Simulation summary

With r2SCAN meta-GGA, we obtain for the (110) CuSi2Y surface (space group C2/m) an electron work function of 3.0 eV.

Calculations on the (201) C3Hf2Ta2 surface (space group C2/m) with r2SCAN meta-GGA yield an electron work function of 3.7 eV.

With HLE16, we obtain for the (010) surface of In3AlN3P (space group Cm) (3.6 Å film) an electron work function of 5.0 eV.

With r2SCAN meta-GGA, we obtain for the (100) Co2In5Zr4 surface (space group P2/m) (outermost layer half a plane of In, subsurface In and Zr) an electron work function of 4.5 eV.

With r2SCAN meta-GGA, we obtain for the (101) surface of FePd7 (space group I4/mmm) (ending in Pd over Fe) an electron work function of 4.6 eV.

Calculations on the (001) NbNi3 surface (space group Pmmn) (spin-paired calculation) with r2SCAN meta-GGA yield an electron work function of 4.8 eV.

Calculations on the (101) NiTi4Zn surface (space group P4/mmm) (film thickness 11.4 Å) with WC yield an electron work function of 2.7 eV.

Calculations on the (100) AuMgZn2 surface (space group I-4m2) (film thickness 6.1 Å) with r2SCAN meta-GGA (remark: doubtful) yield an electron work function of 4.1 eV.